Simulation summary

Q: What does PET-OMat-S+D3(BJ) (machine-learned potential) give for MgCd2Hg2Se5 (R3m, #160)?
A: The frequency of the lowest Γ-point optical mode (negative values denote imaginary frequencies) is 17.05 cm⁻¹.